Task: estimate the r²SCAN result for YTa₂Al₄ (#139).
Answer: principal EFG component Vzz at the Al site -3.05 ×10²¹ V/m², EFG asymmetry parameter η at the Al site 0.31, absolute value of the nuclear quadrupole coupling constant of aluminum 10.8 MHz and frequency of the uppermost Al NQR line 3.18 MHz